orthorhombic SrSn2 (Pnma); r²SCAN; unit cell volume (Z = 8): 802.6 Å³
YTiB4 (Cmmm); r²SCAN; unit cell volume (24 atoms): 254.4 Å³
monoclinic LuCuSSe (C2/m); PET-OMAD-S (machine-learned potential); unit cell volume (16 atoms): 324.3 Å³
tetragonal Y2SiTe (I4_1/amd); DFT-LDA; unit cell volume: 406.4 Å³; number of atoms in the cell: 16
rhombohedral MgHg6Se5Te2 (R3m); vdW-DF-cx; unit cell volume (hexagonal axes, Z = 3): 1322 Å³; volume per atom: 31.47 Å³
Bi8SeS5 (C2/m); rev-vdW-DF2; unit cell volume: 804.3 Å³; number of atoms in the cell: 28
monoclinic TiWMo2Se4Te4 (Cm); rev-vdW-DF2; unit cell volume (24 atoms): 556.4 Å³
orthorhombic Ta5Ru (Cmmm); BEEF-vdW; unit cell volume: 209.6 Å³; number of atoms in the cell: 12; volume per atom: 17.47 Å³
tetragonal HfPb2 (P4/nmm); SevenNet-l3i5 (machine-learned potential); unit cell volume (Z = 2): 163.6 Å³; volume per atom: 27.26 Å³
rhombohedral Ga7P5Sb2 (R3m); PET-OMat-S (machine-learned potential); unit cell volume (hexagonal axes, Z = 3): 978.3 Å³
monoclinic Cr4OS5 (C2); r²SCAN; unit cell volume: 311.0 Å³; number of formula units Z: 2
Cu3Au-type PtCu3; GGA-PBEsol; unit cell volume: 49.41 Å³; number of formula units Z: 1; volume per atom: 12.35 Å³
Na3Dy4Cu24PtO32 (Cm); r²SCAN+U; unit cell volume: 1388 Å³; number of formula units Z: 2
YAuSiH (P3m1); GGA-PBEsol; unit cell volume: 60.12 Å³; number of atoms in the cell: 4
orthorhombic C3H20N4O10 (Fmm2); rVV10; unit cell volume (148 atoms): 1190 Å³
orthorhombic Au2GaSb (Pmn2_1); GGA-PBEsol; unit cell volume: 159.1 Å³; number of formula units Z: 2; volume per atom: 19.88 Å³